Calculated properties

Crystal & Symmetry & Method & Result \\
\hline
Pb2MnO4 & P-421c & GGA-PBE & cell volume (56 atoms) 887.6 Å³ \\
double perovskite LiSm2IrO6 & - & r²SCAN & cell volume 234.8 Å³; number of atoms in the cell 20 \\